DFT results

* tetragonal Cu1 Fe1 Sb1 (101) in No. 129, Cu-terminated, with Fe beneath: DFT (r2SCAN) outward relaxation of surface Cu atoms relative to the slab center -0.33 Å
* tetragonal Nb1 Pt8 in No. 139: DFT (r2SCAN) atomic volume 15.4 Å^3/atom
* tetragonal In3 Pd12 Sb1 in No. 123, neutral H_i defect, 32-atom supercell: OFR2 average DOS within approximately ±0.4 eV of the Fermi level 0.582 states/eV per atom
* rhombohedral Au1 Ga1 O2 (01-12) in No. 166, O-terminated, with AuGa beneath, from the bulk band edges: DFT (r2SCAN) surface ionization potential (IP) 5.05 eV
* orthorhombic Co1 Si1 V1 (210) in No. 62, Si-terminated, with V beneath, from the bulk band edges: DFT (r2SCAN) surface electron affinity 4.75 eV
* monoclinic Au1 La1 Te4 Zn2 in No. 10, pressurized to 3 GPa: vdW-DF2 average DOS within approximately ±0.2 eV of the Fermi level 0.241 states/eV per atom
* monoclinic F5 In1 Mn1 in No. 15: r2SCAN+U calculated direct band gap 2.64 eV
* BaGdCuO2(BO3) in P4bm: DFT (r2SCAN) K0 119 GPa
* orthorhombic Cu1 Li1 S2 Se1 Zr1 in No. 63: DFT (r2SCAN) principal component of the electric field gradient at the lithium site -0.035 ×10²¹ V/m², electric field gradient asymmetry η at the lithium nucleus 0.10, Li quadrupolar coupling magnitude 0.034 MHz, highest Li NQR frequency 0.017 MHz, principal component of the electric field gradient at the copper site 1.06 ×10²¹ V/m², electric field gradient asymmetry η at the copper nucleus 0.46
* MgIn2GeN4 in I-42m: DFT (r2SCAN) specific heat cv at 298 K 0.382 J g⁻¹ K⁻¹
* Cu3Ag in P4/nmm: DFT (r2SCAN) r.m.s. velocity on the Fermi surface 11.39 10⁵ m/s, a-axis plasma frequency 8.73 eV, Drude plasma frequency for E ∥ b 8.73 eV, ħω_p,c 8.38 eV
* vertical SrFI/MoxW1−xS2 (x = 0.5) heterostructure of monolayers: r2SCAN+rVV10 with HSE06 band edges conduction band lineup (SrFI measured from Mo0.5W0.5S2) 2.21 eV
* orthorhombic O6 Tc2 Ti1 in No. 60: r2SCAN+U atomic volume 10.7 Å^3/atom
* tetragonal Pt1 Si3 Sr1 in No. 107: PBEsol + SOC superconducting gap parameter Δ 0.087 meV, London penetration length 53 nm, coherence length 1100 nm, electronic heat capacity coefficient renormalised by electron-phonon coupling 5.1 mJ/(K² mol of formula units), spin-summed density of states at the Fermi energy 0.30 per eV per atom, Drude plasma frequency 4.5 eV
* orthorhombic Fe2 Pd6 V1 in No. 69: DFT-PBEsol (remark: doubtful; without LO-TO splitting) maximum zone-center phonon frequency (no LO-TO splitting) 269 cm⁻¹
* trigonal Ba1 Br6 Dy1 Rb1 in No. 163: r2SCAN+rVV10 ab-plane hole mass 8.3 m0, m*h,∥c 1.6 m0